DFT results

Q: What does DFT (PBEsol) give for L10 NiPd?
A: The volume of the conventional unit cell (Z = 1) is 25.23 Å³.

Task: estimate the optB88-vdW result for Al2NP (R3m).
Answer: volume of the conventional unit cell (hexagonal axes, 12 atoms) 183.3 Å³

Q: What does DFT (PBEsol) give for AlIn2N3 (P-3m1)?
A: The volume of the conventional unit cell is 66.59 Å³ and the number of atoms in the cell is 6.

Q: What does DFT-LDA give for Zn3WN4 (I-42m)?
A: The volume of the conventional unit cell is 187.6 Å³ and the number of formula units Z is 2.

Q: What does DFT (PBEsol) give for Sc4RuAg3 (P4/mmm)?
A: The volume of the conventional unit cell is 147.4 Å³ and the number of formula units Z is 1.

Task: estimate the DFT (r2SCAN) result for MnAl5 (P-62m).
Answer: volume of the conventional unit cell (6 atoms) 84.27 Å³

Task: estimate the DFT (r2SCAN) result for Sc4AuSnN2 (P-6m2).
Answer: volume of the conventional unit cell 131.0 Å³, number of formula units Z 1 and volume per atom 16.38 Å³

Q: What does r2SCAN+rVV10 give for CsTiCl3 (Imm2)?
A: The volume of the conventional unit cell (Z = 8) is 1084 Å³.

Task: estimate the DFT (r2SCAN) result for Co3GeSi5 (Imm2).
Answer: volume of the conventional unit cell (18 atoms) 230.6 Å³ and volume per atom 12.81 Å³

Q: What does HSEsol give for Nb4ZnAlN2 (P-6m2)?
A: The volume of the conventional unit cell is 110.3 Å³, the number of atoms in the cell is 8 and the volume per atom is 13.79 Å³.

Task: estimate the DFT (r2SCAN) result for NaScSnS4 (Pmma).
Answer: volume of the conventional unit cell (Z = 2) 329.4 Å³ and volume per atom 23.53 Å³

Task: estimate the DFT (r2SCAN) result for Mg3IrIn (P21/m).
Answer: volume of the conventional unit cell 183.6 Å³, number of atoms in the cell 10 and volume per atom 18.36 Å³